Formula	Functional	Result
Ti–MgS–GaAs(110) heterostructure with 1 atomic planes of MgS	GGA-PBEsol	midgap state density (log10) 13.62 per eV and cm²; ideal work of separation 1.27 J/m2; Fermi-level pinning slope S 0.38
Al on 3-plane GaP on Si(110)	GGA-PBEsol	midgap state density (log10) 13.27 per eV and cm²; ideal work of separation 2.06 J/m2
Si(110) covered with 2 atomic planes of AlP and topped with Al	GGA-PBEsol	midgap state density (log10) 13.58 per eV and cm²; ideal work of separation 2.04 J/m2